DFT results

Q: What does r²SCAN with HSE06 band edges give for a P_O center in monoclinic hafnium dioxide in No. 14 (site 4e at 0.43 0.17 0.66) (remark: further charges may be stable)?
A: The photoluminescence linewidth at room temperature for recombination of a valence-band hole with the defect in charge state -1 is 0.62 eV.

Q: What does DFT (r2SCAN) give for a Va_S⁰ center in trigonal ZnS (zinc(II) sulfide) in No. 156 (site 1a at 0 0 0.45, S-rich)?
A: The formation energy before geometry optimization is 4.60 eV and the variation of the total magnetic moment is 0.0 Bohr magnetons.

Task: estimate the r²SCAN+rVV10 result for amorphous Al68Hf32 oxide (remark: a learned potential made the glass; this method failed its lab check; its conductivities tend to be low).
Answer: Allen-Feldman thermal conductivity at 100 K 0.389 W/m-K, Allen-Feldman thermal conductivity at 150 K 0.604 W/m-K, Allen-Feldman thermal conductivity at 200 K 0.779 W/m-K, Allen-Feldman thermal conductivity at 250 K 0.912 W/m-K, Allen-Feldman thermal conductivity at 400 K 1.14 W/m-K and Allen-Feldman thermal conductivity at 500 K 1.21 W/m-K

Q: What does DFT (r2SCAN) give for the (010) monoclinic Ru₃ErBa₄O₁₂ surface in No. 8 (terminated by half a plane of O over half a plane of O and Ba₄ErRu₃O₄, from the bulk band edges) (remark: 4f levels left out)?
A: The surface EA is 4.5 eV.

Q: What does BLYP+D3 give for monoclinic ordered AlSeCl₀.₅Br₀.₅ in No. 8 (remark: without LO-TO splitting)?
A: The highest Γ-point phonon frequency is 525 cm-1.

Task: estimate the r²SCAN+SOC result for Na4TlCl5 in Immm.
Answer: VB spin splitting 0.00 meV, valence-band spin-splitting coefficient α 0.00 eV Å, energy separation of the spin-split conduction bands 0.00 meV and spin-splitting coefficient α_CB 0.00 eV Å

Q: What does r²SCAN+U give for triclinic InNiF₆ in No. 2 (at 300 K)?
A: The lattice thermal conductivity κ_L in the a direction is 4.5 W/m-K, the LTC along the b-axis is 4.9 W/m-K and the c-axis phonon thermal conductivity k_ph is 5.6 W/m-K.

Q: What does hybrid DFT (HSE06) give for tetragonal P₃BrCl₁₄ in No. 87?
A: The calculated VBM–CBM gap is 2.8 eV.

Task: estimate the HSE06+SOC result for tetragonal In₃AgAs₂Te₂ in No. 115.
Answer: hole effective mass along the heaviest direction 0.61 m_0, hole DOS mass m_dh 0.27 m_0 and effective density of states in the valence band at room temperature 3.6e+18 cm^-3

Q: What does DFT (r2SCAN) give for Ge3C2 in Imm2?
A: The formation energy from the elements is 0.5 eV per atom.

Q: What does r²SCAN+rVV10 give for Sr2ScGaSe5 in Cmc21 (at 300 K)?
A: The median speed of the phonons responsible for heat conduction along the hardest heat-flow direction is 1.6 km/s and the median phonon lifetime (heat-carrying modes, minimum-κ direction) is 18 ps.

Task: estimate the DFT (r2SCAN) result for the (101̄0) trigonal Al₂SrSi₂ surface in No. 164 (terminated by half a plane of Sr over AlSi).
Answer: surface energy per unit area 0.9 J/m2

Q: What does r²SCAN+rVV10 give for stannite CdAg₂GeSe₄?
A: The bulk/shear modulus ratio is 4.58, the longitudinal speed of sound is 3.53 km/s, the transverse wave speed c_T is 1.45 km/s, the mean acoustic wave velocity is 1.64 km/s, the T_Debye is 165 K and the amorphous limit of the lattice thermal conductivity is 0.41 W/m-K.

Q: What does HSE06+SOC give for holes in Zn2Pt3O8 in C2/m?
A: The absolute Seebeck coefficient S(T = 900 K) at doping level N = 1e+18 cm⁻³ is 788 μV/K, the absolute Seebeck coefficient S(T = 900 K) at doping level N = 1e+19 cm⁻³ is 590 μV/K, the absolute Seebeck coefficient S(T = 900 K) at doping level N = 1e+20 cm⁻³ is 393 μV/K and the absolute Seebeck coefficient S(T = 900 K) at doping level N = 1e+21 cm⁻³ is 205 μV/K.

Q: What does DFT (r2SCAN) give for the (100) surface of SrCu4SbP2 in P4/mmm (ending in half a plane of Cu2P2 over SrCu2Sb)?
A: The direction-averaged surface stress (tensile positive) is 0.4 N/m.

Task: estimate the r²SCAN+rVV10 result for triclinic NbS₂BrCl in No. 2.
Answer: hole DOS mass m_dh 4.7 m_0, effective density of states in the valence band at room temperature 2.6e+20 cm^-3 and energy spacing of the two uppermost valence bands 0.80 eV